First-principles data

Crystal, Space group, Method, Crystal density [g cm⁻³]
Co₇Rh intermetallic, P-6m2, r²SCAN, 9.59